Computed values

CdAs2 [I4122], -2.25% uniaxial strain along [110] | r²SCAN | lowest optical phonon at the zone centre (negative if imaginary): 51.01 cm⁻¹